DFT-HSE06 predicts that the N-Sc pair (N_O–Sc_Zr) in monoclinic zirconia (remark: shallow levels aren't counted) has a most negative thermodynamically stable charge state of -2 e.